According to r2SCAN, Cu2In3Sn in Fmm2 has a ΔHf of 0.0 eV atom⁻¹.
According to LAK, orthorhombic AlNi₃TlY in Imma (remark: doubtful: it includes the strain energy of another functional's geometry) has a ΔHf of -0.1 eV atom⁻¹.
According to r2SCAN, monoclinic Au₂Ir₂RhZr in C2/m has a ΔHf of -0.5 eV atom⁻¹.
At the MS-B86bl level, trigonal Mn₂Sb₂Sr in P3̄m1 (remark: not the ground state; doubtful: it relaxed to a cell whose proportions differ from the given one's by over 8%) shows a ΔHf of -0.4 eV atom⁻¹.
According to rVV10, W2Sn2SSe7 in P3m1 has a ΔHf of -0.2 eV atom⁻¹.
At the r2SCAN level, L12 Cu3Ag in Pm-3m shows a ΔHf of 0.1 eV atom⁻¹.
According to r2SCAN, orthorhombic Li₂N₄WZr in Pmn2₁ has a ΔHf of -1.1 eV atom⁻¹.
According to r2SCAN, hexagonal Au₂Cd₃Y₃ in P6̄2m has a ΔHf of -0.6 eV atom⁻¹.